DFT results

We ran DFT-r2SCAN on FeAu(CO3)2 [P-1, #2] and found that its unit cell volume is 117.6 Å³ and its number of formula units Z is 1.
When ZnO [R3m, #160] is calculated with vdW-DF2, the unit cell volume (hexagonal axes, 18 atoms) is 234.7 Å³ and the volume per atom is 13.04 Å³.
When chalcopyrite CuGaTe2 is calculated with r²SCANh, the unit cell volume (16 atoms) is 435.8 Å³ and the volume per atom is 27.24 Å³.
We ran PET-OMat-S (machine-learned potential) on In7NAs6 [R3, #146] and found that its cell volume (hexagonal axes, Z = 3) is 1141 Å³.
We ran DFT-r2SCAN on AlTa3O8 [Cmmm, #65] and found that its unit cell volume (24 atoms) is 263.3 Å³.
We ran DFT-HSE06 on Ca2HfZrO6 [P21/c, #14] and found that its unit cell volume is 255.8 Å³ and its number of formula units Z is 2.
We ran r²SCAN+rVV10 on K2NbOBr4 [P4mm] and found that its conventional cell volume is 231.2 Å³, its number of atoms in the cell is 8 and its volume per atom is 28.90 Å³.
When Rb2U3ZrO12 [R-3m, #166] is calculated with DFT-r2SCAN, the volume of the conventional unit cell (hexagonal axes) is 1005 Å³, the number of atoms in the cell is 54 and the volume per atom is 18.62 Å³.
When Sr2Ir2In [C2/c] is calculated with DFT-r2SCAN, the conventional cell volume (20 atoms) is 497.2 Å³.
When RbTaWN4 [Pc, #7] is calculated with DFT-r2SCAN, the volume of the conventional unit cell is 309.1 Å³, the number of atoms in the cell is 14 and the volume per atom is 22.08 Å³.
When Al3Se4 [C2/m] is calculated with rev-vdW-DF2, the cell volume V is 298.2 Å³, the number of formula units Z is 2 and the volume per atom is 21.30 Å³.
We ran DFT-r2SCAN on Zn4In2O6(O2) [P2/m, #10] and found that its cell volume V is 169.0 Å³ and its number of formula units Z is 1.
When VCoPd [I4mm, #107] is calculated with DFT-r2SCAN, the unit cell volume is 78.84 Å³ and the number of atoms in the cell is 6.
We ran DFT-r2SCAN on Si22BAsO48 [C2, #5] and found that its conventional cell volume is 1780 Å³ and its number of formula units Z is 2.
We ran WC on rock-salt VC [Fm-3m, #225] and found that its unit cell volume (8 atoms) is 70.44 Å³.
We ran PET-OMAD-S (machine-learned potential) on La6MoSe12 [R-3, #148] and found that its conventional cell volume (hexagonal axes) is 1608 Å³ and its number of atoms in the cell is 57.
When CuPt3O6 [Cmmm, #65] is calculated with DFT-PBE, the cell volume V (Z = 2) is 239.8 Å³.
We ran DFT-r2SCAN on DyNi4Al [Cmmm] and found that its cell volume V (Z = 2) is 164.8 Å³.
When Ag2BiNi2(AsO4)3 [I41/acd, #142] is calculated with r²SCAN+U, the unit cell volume (160 atoms) is 1946 Å³.
We ran DFT-PBE on Ta10Ge3Si3 [Fmm2, #42] and found that its volume of the unit cell is 1052 Å³ and its number of formula units Z is 4.
When Al4C2SO [Pm] is calculated with DFT-PBEsol, the unit cell volume (Z = 1) is 113.8 Å³.
We ran r²SCAN+rVV10 on CsLuHf2O6 [Immm] and found that its volume of the unit cell (40 atoms) is 691.2 Å³ and its volume per atom is 17.28 Å³.
When Co3PtSi4 [R3, #146] is calculated with PET-OMat-S (machine-learned potential), the unit cell volume (hexagonal axes) is 283.4 Å³, the number of atoms in the cell is 24 and the volume per atom is 11.81 Å³.
When InAlPSb [Pmm2] is calculated with PET-OMAD-S (machine-learned potential), the unit-cell volume (4 atoms) is 107.6 Å³.
We ran DFT-PBEsol on Rb2AuF [R-3m, #166] and found that its volume of the conventional unit cell (hexagonal axes, 12 atoms) is 352.2 Å³.
We ran DFT-PBEsol on PbIn2O4 [Fd-3m, #227] and found that its unit cell volume is 852.8 Å³ and its number of atoms in the cell is 56.
When K2PbZrS4 [P2/m, #10] is calculated with r²SCAN+rVV10, the unit cell volume (8 atoms) is 203.8 Å³.
When GeAs4S8 [F-43m, #216] is calculated with r²SCAN+rVV10, the unit cell volume (52 atoms) is 1156 Å³.
We ran DFT-r2SCAN on LaWN3 [R3c, #161] and found that its volume of the unit cell (hexagonal axes) is 388.8 Å³ and its number of formula units Z is 6.
When BaPtF6 [R-3, #148] is calculated with SCAN, the volume of the conventional unit cell (hexagonal axes, 24 atoms) is 380.8 Å³.
When sulvanite-type Cu3TaTe4 is calculated with PET-OMAD-S (machine-learned potential), the unit cell volume is 202.0 Å³, the number of atoms in the cell is 8 and the volume per atom is 25.25 Å³.
We ran HSE06+D3 on In2SbAs [Pmc21] and found that its conventional cell volume is 241.9 Å³, its number of formula units Z is 2 and its volume per atom is 30.24 Å³.